DFT results

When Bi8Te9 (space group R-3m) is calculated with r²SCAN+rVV10, the 1D u<sub>rms</sub>(Bi) at 0 K is 0.039 Å and the 1D u<sub>rms</sub>(Te) at 0 K is 0.041 Å. When Ni<sub>4</sub>GeVO<sub>8</sub> (space group I-4m2) is calculated with r²SCAN+U, the 3d orbital population per Ni atom (occupied states) is 8.2, the centroid of the occupied Ni 3d PDOS (E<sub>VBM</sub> = 0) is -3.92 eV, the 4s orbital population per Ge atom (occupied states) is 0.6, the centroid of the occupied Ge 4s PDOS (E<sub>VBM</sub> = 0) is -9.35 eV, the 4p orbital population per Ge atom (occupied states) is 1.0 and the centroid of the occupied Ge 4p PDOS (E<sub>VBM</sub> = 0) is -6.32 eV. We ran PBEsol on WTi2 (space group P-1) and found that its near-Fermi-level density of states (DOS, window half-width ≈ 0.2 eV) is 1.312 states/eV per atom. We ran r²SCAN on an isolated Pd solute atom in CaNi<sub>4</sub>Sn<sub>2</sub> (space group I4/mcm) (remark: it replaces Ni; with a chemical potential of -0.07 eV for the replaced atom) and found that its impurity solution energy relative to its pure element is -0.51 eV.